Q: What does r2SCAN+U give for KVOF3 [Pnma]?
A: The electrons per atom (filled shells, F 2p) is 5.6 and the band centre from the valence band top (filled shells, F 2p) is -4.51 eV.

Task: estimate the DFT (r2SCAN) result for Ge substituting for Sn in K2PbSn2Se4 [C2/m] (1 in 12).
Answer: lattice constant a 17.66 Å, lattice constant b 4.179 Å, lattice constant c 8.621 Å, mean distance from the doped site to its 3 nearest neighbours 2.572 Å and change in volume per atom -0.791 %

Task: estimate the DFT (r2SCAN) result for Li2Si [I4/mmm].
Answer: theoretical band gap 0.00 eV

Task: estimate the DFT (r2SCAN) result for GaMgBaGe2 [I-4m2, #119].
Answer: field gradient Vzz (Ba) 5.54 ×10²¹ V/m², field gradient's asymmetry (Ba) 0.00, quadrupole coupling size (Ba) 31.6 MHz, highest NQR line (Ba) 15.8 MHz, field gradient Vzz (Mg) -0.49 ×10²¹ V/m² and field gradient's asymmetry (Mg) 0.00

Task: estimate the DFT (r2SCAN) result for a dilute Pt solute in Ti7TaN8 [Fm-3m] (remark: it replaces N).
Answer: heat of solution at saturation 4.97 eV and change of volume 15.1 Å³ per solute atom

Q: What does r2SCAN+U give for CuFeF6 [Fm-3m] (remark: has imaginary modes; without LO-TO splitting)?
A: The top optical phonon is 608 cm-1.

Q: What does the Boltzmann equation for a metal (r2SCAN, scaled by Ziman's formula, with PBEsol's spin-orbit correction) give for GaHf3C [Cmcm, #63]?
A: The phonon-limited resistivity at 77 K by Ziman's formula in r2SCAN, with any correction for spin-orbit coupling is 4.87 μΩ cm.

Q: What does DFT (r2SCAN) give for Hf6RuAl2 [P-62m]?
A: The permittivity at 633 nm (ε1) is 2.9 and the permittivity at 633 nm (ε2) is 17.

Task: estimate the r2SCAN+rVV10 result for Ta2B(101) on Bi2Te2Se(0001) (remark: this method failed a lab check: work of separation).
Answer: work of separation 2.00 J/m²

Q: What does r2SCAN+rVV10 give for La8As4PSe3 [R-3m, #166]?
A: The electrons per atom (filled shells, La 5d) is 2.0, the electrons per atom (filled shells, La 4f) is 0.2, the band centre from the Fermi level (filled shells, La 4f) is -2.29 eV, the electrons per atom (filled shells, As 4s) is 1.5, the band centre from the Fermi level (filled shells, As 4s) is -10.48 eV and the electrons per atom (filled shells, As 4p) is 3.8.

Task: estimate the r2SCAN+rVV10 shifted to the HSE06 gap result for AuKTe2 [P4/mbm, #127].
Answer: refractive index at long wavelengths 3.15, electronic permittivity 9.90, refractive index at 589 nm 4.17, birefringence at long wavelengths 1.015, birefringence at 589 nm 1.911 and onset of direct absorption at 1 per μm 1.66 eV

Q: What does r2SCAN with HSE06 band edges give for C on O's site in CaAs2O6 [P-31m] (remark: further charges may be stable)?
A: The unpaired electrons (charge +4) is 0.00, the unpaired electrons (charge +2) is 0.00, the unpaired electrons (charge +1) is 1, the unpaired electrons (charge 0) is 0.00 and the unpaired electrons (charge -1) is 1.

Q: What does BLYP give for a neutral interstitial hydrogen atom in InCd2SbO6 [R3, #146] (30-atom cell, from the pure elements) (remark: doubtful: it includes the strain energy of another functional's geometry)?
A: The defect formation energy is 0.60 eV.

Q: What does r2SCAN+rVV10 and r2SCAN give for Rb2C6O4Br2·2H2O [P21/c, #14]?
A: The hole Frohlich coupling is 8.37 and the mean longitudinal polar phonon is 28 meV.

Task: estimate the r2SCAN+rVV10 result for the (10-11) surface plane of In4MnMgSe8 [R3m, #160] (In termination above Mg and, on the other side, In termination above 4 Se).
Answer: mean surface energy 0.61 J/m² and mean tensile surface stress averaged over directions 0.6 N/m

Task: estimate the r2SCAN with HSE06 band edges result for germanium on the tin site in ordered Sn0.875Ge0.125O2 [Immm, #71] (site 2a at 0 0 0, in the growth that favours it most).
Answer: formation energy with Fermi level in mid gap 0.18 eV

Q: What does DFT (r2SCAN) give for FeSi4P4 [P1, #1]?
A: The shear modulus is 100 GPa, the Young's modulus is 235 GPa, the Poisson ratio is 0.17, the density is 3.39 g/cm³, the hydrostatic bulk modulus is 120 GPa and the universal anisotropy index is 0.37.

Task: estimate the r2SCAN+U+rVV10 result for Ga2MnBr2Cl6 [C2/m, #12].
Answer: energy of formation -1.30 eV/atom

Task: estimate the r2SCAN+rVV10 result for FeBO3(0001) on VS4(11-1).
Answer: work of separation 0.553 J/m², shortest distance across 2.62 Å and interface dipole 1.10 eV

Task: estimate the DFT (r2SCAN) result for Zn2Ca4N [I41/amd, #141].
Answer: states at the Fermi level 0.46 per eV per atom

Task: estimate the r2SCAN+rVV10 result for Ag2BaGeSeS3 [Cm, #8].
Answer: hole mass (at 6° from the normal to the ab plane) 0.43 m_e, hole mass (along b) 0.45 m_e and hole mass (at 6° from a) 0.88 m_e

Task: estimate the r2SCAN + SOC result for n-type carriers in C4H14F5InN2 [Ibam, #72].
Answer: Seebeck coefficient at 300 K (doping 1e+18 per cm³) -556 μV/K, Seebeck coefficient at 300 K (doping 1e+19 per cm³) -359 μV/K, Seebeck coefficient at 300 K (doping 1e+20 per cm³) -174 μV/K and Seebeck coefficient at 300 K (doping 1e+21 per cm³) -45 μV/K

Task: estimate the DFT (r2SCAN) result for Y2Mo4O15 [P21/c] (at 300 K).
Answer: cubic forces at classical thermal displacements percent of harmonic 14

Q: What does DFT (r2SCAN) give for TiPb2GeO6 [P4mm, #99]?
A: The theoretical band gap is 2.28 eV.

Q: What does hybrid DFT (HSE06) give for a ruthenium-on-copper substitution in chalcopyrite-type CuPN2 (1 in 8) (remark: doubtful: the moment doesn't fit the electron count, so bands are partly filled on this k-mesh)?
A: The theoretical widest gap near the Fermi level is 0.670 eV, the theoretical gap between filled and empty levels is 0.000 eV, the net spin moment of the cell is 1.5 μB and the largest spin moment on one atom is 1.107 μB.

Q: What does DFT (r2SCAN) give for wurtzite-stannite Cu2HgGeS4 [Pmn21] (at 300 K)?
A: The frequency below which heat is carried in 100 nm grains (50%) is 33 cm-1 and the frequency below which heat is carried in 100 nm grains (90%) is 103 cm-1.

Task: estimate the r2SCAN+U+rVV10 result for RhMn2O6 [P-31m, #162].
Answer: field gradient Vzz (Mn) 1.67 ×10²¹ V/m², field gradient's asymmetry (Mn) 0.00, quadrupole coupling size (Mn) 13.3 MHz, highest NQR line (Mn) 4.00 MHz, field gradient Vzz (Rh) 14.7 ×10²¹ V/m² and field gradient's asymmetry (Rh) 0.00

Q: What does DFT (r2SCAN) give for Cu3BaO4 [Cmmm, #65]?
A: The energy of formation is -1.31 eV/atom.

Task: estimate the DFT (r2SCAN) result for Pd9V2Sc [P4/mmm, #123].
Answer: plasma frequency 3.28 eV, rms Fermi velocity 3.71 ×10⁵ m/s, resistivity times mean free path 18.4 ×10⁻¹⁶ Ω m², lowest plasma frequency 1.70 eV, highest plasma frequency 3.83 eV and resistivity times mean free path along best axis 13.6 ×10⁻¹⁶ Ω m²

Task: estimate the DFT (r2SCAN) result for NbScH4 [P4/mmm, #123].
Answer: mean interband ε2 from 800 to 2500 nm 33

Q: What does DFT (r2SCAN) give for BaPF7 [P-1, #2]?
A: The Frohlich coupling (hole) is 22 and the Frohlich coupling (electron) is 5.8.

Task: estimate the DFT (r2SCAN) result for RuNpMgO6 [P42nm, #102].
Answer: energy of formation -2.39 eV/atom